Calculated properties

Ge7Si3 (space group Imm2) by GFN1-xTB (tight binding) → volume of the conventional unit cell (20 atoms) 471.7 Å³